PBEsol gives rhombohedral RbYO2 [R-3m, no. 166] a unit-cell volume (hexagonal axes, 12 atoms) of 200.7 Å³. r2SCAN predicts that tetragonal NiPb [P4/nmm, no. 129] has a unit-cell volume of 830.8 Å³ and a number of formula units Z of 20. r2SCAN gives Ni3GaTeSe [P63mc] a unit-cell volume of 211.6 Å³ and a number of formula units Z of 2. r2SCAN predicts that tetragonal Pu2InGa [P4/mmm, no. 123] (remark: doubtful: it relaxed to a cell whose proportions differ from the given one's by over 8%) has a unit-cell volume of 96.23 Å³ and a number of formula units Z of 1. r2SCAN predicts that orthorhombic FeSnN2 [Pna21, no. 33] has a unit-cell volume of 217.0 Å³ and a number of atoms in the cell of 16. MS-B86bl gives tetragonal MoPt2Cu [P4/mmm, no. 123] a unit-cell volume (Z = 1) of 56.30 Å³ and a volume per atom of 14.08 Å³. r2SCAN gives Li2CuPS4 [I-4] a unit-cell volume (16 atoms) of 298.0 Å³. r2SCAN predicts that hexagonal Mg3Ru [P63/mmc, no. 194] has a unit-cell volume of 139.1 Å³, a number of formula units Z of 2 and a volume per atom of 17.39 Å³. PBEsol gives hexagonal Ta2IrAl3 [P63/mmc, no. 194] a unit-cell volume of 182.0 Å³, a number of formula units Z of 2 and a volume per atom of 15.17 Å³. r2SCAN gives Be2Zr [P6/mmm] a unit-cell volume of 40.95 Å³ and a number of atoms in the cell of 3. r2SCAN+U predicts that rhombohedral MgMnO3 [R-3, no. 148] has a unit-cell volume (hexagonal axes) of 290.1 Å³, a number of atoms in the cell of 30 and a volume per atom of 9.670 Å³. MACE-MPA-0 (machine-learned potential) gives rhombohedral Al2PAs [R3m, no. 160] a unit-cell volume (hexagonal axes) of 263.2 Å³, a number of formula units Z of 3 and a volume per atom of 21.93 Å³. r2SCAN gives triclinic Pd5Se [P-1, no. 2] a unit-cell volume of 92.28 Å³ and a number of formula units Z of 1. r2SCAN predicts that VWMo4 [Cmmm] has a unit-cell volume of 183.4 Å³ and a number of atoms in the cell of 12. HSE06+D3(BJ) gives triclinic SbP3O4F4 [P1, no. 1] a unit-cell volume of 191.3 Å³ and a number of atoms in the cell of 12. PBEsol gives tetragonal HfZrAg [I4mm, no. 107] a unit-cell volume of 121.2 Å³ and a number of atoms in the cell of 6. PBEsol gives tetragonal CuScSiTe4 [I-4, no. 82] a unit-cell volume (14 atoms) of 435.2 Å³ and a volume per atom of 31.08 Å³. r2SCAN+rVV10 gives tetragonal HgTl2Sb [P4/mmm, no. 123] a unit-cell volume (4 atoms) of 110.5 Å³ and a volume per atom of 27.63 Å³. PBEsol gives orthorhombic MnVRh10 [Imm2, no. 44] (remark: not the ground state) a unit-cell volume of 319.2 Å³ and a number of atoms in the cell of 24. r2SCAN gives tetragonal TiSnO4 [I-4m2, no. 119] a unit-cell volume (Z = 2) of 151.3 Å³. r2SCAN gives monoclinic Sc2RuSi2 [C2/m, no. 12] a unit-cell volume of 343.0 Å³ and a number of formula units Z of 4. r2SCAN predicts that cubic ReFe2In [Fm-3m, no. 225] (remark: doubtful) has a unit-cell volume (16 atoms) of 231.3 Å³. r2SCAN predicts that monoclinic Cd4Se3Te [Cm, no. 8] has a unit-cell volume of 487.0 Å³ and a number of atoms in the cell of 16. PBEsol predicts that cubic BaTiO3 has a unit-cell volume (Z = 1) of 63.34 Å³. r2SCAN+D3(BJ) gives C2N2S3 [Pnma] a unit-cell volume of 526.7 Å³ and a number of atoms in the cell of 28. r2SCAN+U gives CrSi2O6 [C2] a unit-cell volume (36 atoms) of 474.5 Å³ and a volume per atom of 13.18 Å³. rVV10 predicts that monoclinic YInI6 [C2, no. 5] has a unit-cell volume (16 atoms) of 656.9 Å³. PBEsol predicts that hexagonal ScHf2O6 [P-62m, no. 189] has a unit-cell volume (Z = 1) of 86.67 Å³. r2SCAN gives KMn5Ge3 [Cmcm] a unit-cell volume (Z = 4) of 694.4 Å³. r2SCAN predicts that cubic Tl2HfF6 [Fm-3m, no. 225] has a unit-cell volume of 668.5 Å³ and a number of atoms in the cell of 36. PBEsol predicts that rhombohedral ScIn3S6 [R3, no. 146] has a unit-cell volume (hexagonal axes, Z = 3) of 649.3 Å³. HISS gives rhombohedral YZnPO [R-3m, no. 166] a unit-cell volume (hexagonal axes, Z = 6) of 392.5 Å³.